Calculated properties

* PbBiSbTe4 [I-4m2, #119]: GGA-PBEsol cell volume V 482.0 Å³, number of formula units Z 2
* MgAl [R-3m, #166]: GGA-PBEsol cell volume V (hexagonal axes) 114.6 Å³, number of atoms in the cell 6
* antimony [Pm-3m, #221]: revPBE+D3 cell volume V (1 atom) 29.44 Å³
* delafossite ScCuO2 [R-3m, #166]: GGA-PBEsol cell volume V (hexagonal axes, Z = 3) 151.3 Å³
* Al2MgO4 spinel [Fd-3m]: GGA-PBE cell volume V (Z = 8) 544.5 Å³, volume per atom 9.723 Å³
* AgCu7O4 [P2/m]: MACE-MPA-0 (machine-learned potential) cell volume V 165.5 Å³, number of atoms in the cell 12
* C40 chromium disilicide: vdW-DF-cx cell volume V 106.4 Å³, number of atoms in the cell 9
* Fe2Pt3Cu [P4/mmm, #123]: GGA-PBEsol cell volume V 80.06 Å³, number of formula units Z 1